Calculated properties

L12-ordered CoPt$_3$
functional: r2SCAN+rVV10
unit-cell edge length a: 3.856 Å
observed: a = 3.831 Å (Cu3Au (L1_2) type, ordered at 700 C)

bromoform (CHBr$_3$) (space group P6$_3$, No. 173)
functional: r2SCAN+D3(BJ)
cell volume per atom: 24 Å³ per atom

K2SnF4 (space group Fdd2)
functional: HSE06
calculated bandgap energy: 4.4 eV

orthorhombic RbCa$_2$TaO$_5$ (rubidium calcium tantalum oxide) (space group Immm, No. 71)
functional: PBEsol
softest optical mode frequency at q = 0 (negative if unstable): 91.98 cm-1
mean electronic dielectric constant ε$_∞$: 4.087
long-wavelength index of refraction (isotropic average): 2.022

monoclinic Cs$_2$Mo$_2$O$_7$ (cesium dimolybdate) (space group C2/m, No. 12)
functional: r2SCAN+rVV10
mean Cs Bader volume: 36.7 Å3
mean Mo Bader volume: 11.9 Å3
mean O Bader volume: 20.0 Å3

hexagonal HfO (hafnium monoxide) (space group P-62m, No. 189)
functional: PBEsol
ω$_{max}$(Γ) of the simulation cell: 557.3 cm-1

rhombohedral Sr$_3$ScRhO$_6$ (strontium scandium rhodium oxide) (space group R-3c, No. 167), hole carriers
functional: HSE06 + SOC
thermoelectric power (TEP) at 900 K with doping of 1e+18 per cubic centimetre: 798 μV K⁻¹
thermoelectric power (TEP) at 900 K with doping of 1e+19 per cubic centimetre: 599 μV K⁻¹
thermoelectric power (TEP) at 900 K with doping of 1e+20 per cubic centimetre: 401 μV K⁻¹
thermoelectric power (TEP) at 900 K with doping of 1e+21 per cubic centimetre: 208 μV K⁻¹

tetragonal intermetallic Pd$_7$Ga$_2$Sn (space group I4/mmm, No. 139)
functional: r²SCAN
formation energy per atom: -0.5 eV atom⁻¹

tetragonal Mg$_4$MnTe$_5$ (magnesium manganese telluride) (space group I-4, No. 82), evaluated at temperature T = 300 K
functional: r2SCAN+rVV10
median heat-carrier MFP: 210 nm
median phonon group velocity (heat-carrying modes): 2.0 km s⁻¹
τ$_{median}$ of heat-conducting phonons: 110 ps

orthorhombic ScSAt (space group Pmmn, No. 59)
functional: r2SCAN+rVV10
energy above the convex hull: 0.0 meV atom⁻¹
crystallographic density D$_x$: 5.16 g/cc
heat of formation with spin-orbit effects included: -1.694 eV atom⁻¹

tetragonal LaInW$_2$O$_8$ (lanthanum indium tungsten oxide) (space group I-4, No. 82)
functional: r²SCAN
modulus of rigidity: 24 GPa
modulus of elasticity: 65 GPa

tetragonal SrSnO3 (space group I4/mcm)
functional: r²SCAN
crystallographic density D$_x$: 6.37 g/cc
signed distance to the hull of all other phases (positive above): 7 meV atom⁻¹
E$_{coh}$: 5.16 eV atom⁻¹
observed: SrSnO3 (orthorhombic, Pnma): density = 6.56 g/cm³ (powder, X-ray density)

orthorhombic ZnMoTeO$_6$ (space group P2$_1$2$_1$2, No. 18), $\mathrm{Ho_{Te}}$ center
functional: r2SCAN+rVV10 with HSE06 band edges
300 K emission peak width (FWHM) for capture of a CBM electron by the 0 charge state: 0.62 eV

Ag3InGa2Se6 (space group I-4), (103) surface, ending in 3 Ag over 2 Se, from the bulk band edges
functional: HSE06
surface ionization potential: 5.8 eV

trigonal Ba$_2$SeH$_2$ (space group P-3m1, No. 164)
functional: BEEF-vdW
softest optical mode frequency at q = 0 (negative if unstable): 66.83 cm-1

B0.969Mo0.031P (space group F-43m), random alloy
functional: r²SCAN
average sphere-integrated spin moment magnitude per Mo atom: 0.51 Bohr magnetons